Calculated properties

Formula  Symmetry  Case  Method  Remark  Result
tetragonal WSi2  I4/mmm, No. 139  platinum dissolved at low concentration  r²SCAN  it replaces W  E_sol at the solubility limit 2.55 eV; solute-induced volume change 2.7 Å³ per solute atom
Pm-3m NdZn(110) on I-42m Zr3GeO8(001), fit 2  -  -  r2SCAN+rVV10 with HSE06 band edges  this method failed a lab check: a barrier's change between two metals on one substrate; 4f levels left out  barrier height ΦBn 0.714 eV; barrier height ΦBp 5.00 eV
demicheleite-(Br) (BiSBr)  -  -  AM05  doubtful  mh* (harmonic average over directions) 0.913 m0
Ag5CoAl4  P4/mmm, No. 123  -  PET-OMat-S (machine-learned potential)  without LO-TO splitting  maximum zone-center phonon frequency (no LO-TO splitting) 241 1/cm
CdZnTe2  R3m, No. 160  point defect Va_Te, site 3a at 0 0 0.62, in the growth that favours it most  r2SCAN+rVV10 with HSE06 band edges  -  defect formation energy at mid-gap 1.14 eV
BaCaBiF7  P21/c, No. 14  -  r2SCAN+rVV10  -  G-modulus 21 GPa; Young's modulus 56 GPa
Hf3Ta2SbN6  P3m1, No. 156  -  PBEsol  -  ρ 12.89 g cm⁻³; average nearest-neighbor distance 2.202 Å; unit cell dimension a 3.068 Å; unit-cell edge length c 17.44 Å; ⟨dNN⟩ (Sb site, 6-fold coordination) 2.723 Å
FrBi(SO4)2  R-3, No. 148  -  r²SCAN  -  Bi 6s PDOS per atom integrated over occupied states 1.9; normalized first moment of the occupied Bi 6s projected density of states about the VBM -8.04 eV; Bi 6p PDOS per atom integrated over occupied states 1.1; normalized first moment of the occupied Bi 6p projected density of states about the VBM -5.36 eV; S 3p PDOS per atom integrated over occupied states 1.2; normalized first moment of the occupied S 3p projected density of states about the VBM -6.08 eV
a-La0.47Hf0.3Al0.23Ox  -  -  r2SCAN+rVV10  a learned potential made the glass; this method failed its lab check; its conductivities tend to be low  vibrational thermal conductivity at 600 K in the Allen–Feldman model 0.852 W m⁻¹ K⁻¹
monoclinic LaTaO4  -  -  r²SCAN  -  incompressibility 140 GPa
KHg2SeBr8  P-1, No. 2  -  HSE06  -  calculated smallest direct band-gap energy Eg,dir 1.41 eV; calculated SOC-corrected band gap 1.23 eV
Ca2Ni2Si  C2/c, No. 15  -  r²SCAN  -  calcium electric field gradient (Vzz) 3.62 ×10²¹ V/m²; η of the EFG at Ca 0.79; magnitude of CQ(Ca) 3.57 MHz; max. NQR freq. (Ca) 0.715 MHz; nickel electric field gradient (Vzz) 3.45 ×10²¹ V/m²; η of the EFG at Ni 0.97
diamond cubic Si  Fd-3m  Bi on Si's site next to interstitial C  r²SCAN  -  binding energy for (Bi_Si–C_i)[+] from Bi_Si[+] + C_i[0] (positive = bound) 0.45 eV
NdNi2In  Pmma, No. 51  -  r²SCAN  -  product of resistivity and electron mean free path along the least favourable axis 21.3 ×10⁻¹⁶ Ω m²
C16H12BrNO5S  P-1  -  r2SCAN+rVV10  -  m*_DOS (electrons) 11 m0; CB effective density of states at room temperature 9.5e+20 cm⁻³; energy offset of the second conduction band from the first 0.00 eV; effective mass (holes) 10 m0; effective hole mass for density of states calculations 5.7 m0; effective valence band density of states (300 K) 3.4e+20 cm⁻³
Cd3HgS4  P-43m, No. 215  -  GAM  -  lowest ω_opt(Γ) (< 0 if imaginary) 40.41 1/cm
CuRh2O6  Pmn21  -  HSE06  -  maximum absolute site-projected moment within Cu spheres 1.07 μ_B; maximum absolute site-projected moment within Rh spheres 0.64 μ_B; maximum absolute site-projected moment within O spheres 0.38 μ_B
Ba2NpO5  C2/c, No. 15  -  r2SCAN+U  -  barium electric field gradient (Vzz) 11.8 ×10²¹ V/m²; η of the EFG at Ba 0.23; magnitude of CQ(Ba) 67.6 MHz; max. NQR freq. (Ba) 34.1 MHz
NaCaPt4  F-43m, No. 216  -  r²SCAN  -  cell volume per atom 18.1 Å³ per atom
Li3Cu3SeS2  Cmcm, No. 63  -  HSE06  -  calculated smallest direct band-gap energy Eg,dir 1.98 eV; calculated SOC-corrected band gap 1.97 eV
KPbBiCl6  P-31c, No. 163  -  HSE06  -  calculated smallest direct band-gap energy Eg,dir 4.26 eV; calculated SOC-corrected band gap 3.41 eV; calculated minimum vertical band gap in the presence of SOC 3.41 eV
HfTi4Bi4  I4/m  -  r²SCAN  -  G-modulus 27.0 GPa; Young's modulus 69.4 GPa; negative ratio of transverse to axial strain 0.29; ρ 9.14 g cm⁻³; K 54.0 GPa; universal anisotropic index 2.3
Pa2IrS6  P21/c, No. 14  -  r²SCAN  -  Ir local moment 0.03 μ_B
SrCuGe3  I4mm  -  SOGGA  -  lowest ω_opt(Γ) (< 0 if imaginary) 97.97 1/cm